First-principles data

* monoclinic GeS2(001)/tetragonal SnO2(110) heterojunction: r2SCAN+rVV10 with HSE06 band edges band offset VBM(film) − VBM(substrate) 1.57 eV, band offset CBM(film) − CBM(substrate) 2.17 eV
* hexagonal WSe2(0001)/orthorhombic SnS(100) heterojunction: r2SCAN+rVV10 with HSE06 band edges band offset VBM(film) − VBM(substrate) -0.477 eV, band offset CBM(film) − CBM(substrate) -0.290 eV
* cubic GaP(100)/cubic MnSe(100) heterojunction: r2SCAN+rVV10 with HSE06 band edges band offset VBM(film) − VBM(substrate) 0.12 eV, band offset CBM(film) − CBM(substrate) 0.13 eV
* monoclinic HfO2(10-1)/trigonal CaMg2As2(10-11) heterojunction: r2SCAN+rVV10 with HSE06 band edges band offset VBM(film) − VBM(substrate) -3.11 eV, band offset CBM(film) − CBM(substrate) 0.71 eV
* cubic CdSe(110)/monoclinic As2Se3(010) heterojunction: r2SCAN+rVV10 with HSE06 band edges band offset VBM(film) − VBM(substrate) -0.0807 eV, band offset CBM(film) − CBM(substrate) -0.655 eV
* rhombohedral KHoS2(10-14)/monoclinic Ta2O5(100) heterojunction: r2SCAN+rVV10 with HSE06 band edges (remark: 4f levels left out) band offset VBM(film) − VBM(substrate) 2.60 eV, band offset CBM(film) − CBM(substrate) 1.10 eV
* tetragonal CuGaSe2(101)/rhombohedral MoS2(0001) heterojunction: r2SCAN+rVV10 with HSE06 band edges band offset VBM(film) − VBM(substrate) 0.46 eV, band offset CBM(film) − CBM(substrate) 0.42 eV
* tetragonal MgF2(100)/tetragonal CaCrO4(100) heterojunction: r2SCAN+rVV10 with HSE06 band edges band offset VBM(film) − VBM(substrate) -2.58 eV, band offset CBM(film) − CBM(substrate) 3.49 eV
* tetragonal AlGaAs2(100) [zincblende (110)]/tetragonal CdSiAs2(110) heterojunction: r2SCAN+rVV10 with HSE06 band edges (remark: not checked against measurements) band offset VBM(film) − VBM(substrate) -0.06 eV, band offset CBM(film) − CBM(substrate) 0.23 eV
* tetragonal AgInSe2(110)/cubic GaSb(110) heterojunction: r2SCAN+rVV10 with dielectric-dependent hybrid r2SCAN band edges (remark: not checked against measurements) band offset VBM(film) − VBM(substrate) -1.10 eV, band offset CBM(film) − CBM(substrate) -0.63 eV
* F-43m GaP(111)B on P63/mmc SrCuAs(0001): r2SCAN+rVV10 with HSE06 band edges band offset VBM(film) − VBM(substrate) -0.681 eV, band offset CBM(film) − CBM(substrate) 1.01 eV
* F-43m ZnTe(110) on R-3m RbHoSe2(0001), fit 2: r2SCAN+rVV10 with HSE06 band edges (remark: 4f levels left out) band offset VBM(film) − VBM(substrate) -2.13 eV, band offset CBM(film) − CBM(substrate) -2.66 eV
* F-43m ZnTe(100) on Amm2 La4O4Se3(100): r2SCAN+rVV10 with HSE06 band edges band offset VBM(film) − VBM(substrate) 1.17 eV, band offset CBM(film) − CBM(substrate) 0.971 eV
* cubic AlSb(110)/tetragonal ZnGeP2(110) heterojunction: r2SCAN+rVV10 with HSE06 band edges band offset VBM(film) − VBM(substrate) 0.10 eV, band offset CBM(film) − CBM(substrate) -0.22 eV
* orthorhombic PbBr2(100)/cubic KCl(100) heterojunction: r2SCAN+rVV10 with HSE06 band edges band offset VBM(film) − VBM(substrate) 0.335 eV, band offset CBM(film) − CBM(substrate) -2.75 eV
* P-43m Cu3VS4(100) on Pna21 CdP2(100): r2SCAN+rVV10 with HSE06 band edges band offset VBM(film) − VBM(substrate) -0.449 eV, band offset CBM(film) − CBM(substrate) -0.564 eV
* orthorhombic Bi2Al4O9(010)/orthorhombic Sr2Nb2O7(010) heterojunction: r2SCAN+rVV10 with HSE06 band edges band offset VBM(film) − VBM(substrate) -0.0294 eV, band offset CBM(film) − CBM(substrate) -0.222 eV
* cubic SrO(100)/orthorhombic MgSiN2(010) heterojunction: r2SCAN+rVV10 with HSE06 band edges band offset VBM(film) − VBM(substrate) -2.53 eV, band offset CBM(film) − CBM(substrate) -3.34 eV
* I41/amd YPO4(100) on Fd-3m Si(111): r2SCAN+rVV10 with HSE06 band edges band offset VBM(film) − VBM(substrate) -4.40 eV, band offset CBM(film) − CBM(substrate) 2.35 eV
* orthorhombic Ca2SnO4(010)/hexagonal SrP(10-10) heterojunction: r2SCAN+rVV10 with HSE06 band edges band offset VBM(film) − VBM(substrate) -3.17 eV, band offset CBM(film) − CBM(substrate) 0.17 eV
* cubic CaF2(110)/orthorhombic SrTa2O6(100) heterojunction: r2SCAN+rVV10 with HSE06 band edges band offset VBM(film) − VBM(substrate) -1.37 eV, band offset CBM(film) − CBM(substrate) 3.32 eV
* rhombohedral GeTe(11-20)/trigonal Te(10-10) heterojunction: r2SCAN+rVV10 with HSE06 band edges band offset VBM(film) − VBM(substrate) 0.46 eV, band offset CBM(film) − CBM(substrate) 0.75 eV
* P42/nmc HfO2(100) on P2/c ScNbO4(110), fit 2: r2SCAN+rVV10 with HSE06 band edges band offset VBM(film) − VBM(substrate) 0.466 eV, band offset CBM(film) − CBM(substrate) 1.63 eV
* P2/c MgWO4(110) on P41212 SiO2(001), fit 2: r2SCAN+rVV10 with HSE06 band edges band offset VBM(film) − VBM(substrate) 0.317 eV, band offset CBM(film) − CBM(substrate) -2.42 eV